Calculated properties

Within r2SCAN, Mg16TeS15 in I-43m is found to have a largest squared coupling factor of the thickness-shear mode of 4.5 %, a maximum effective transverse piezoelectric coefficient e31,f of 0.29 C/m² and a highest thin-film figure of merit for energy harvesting (e31,f²/ε) of 1.5 GPa.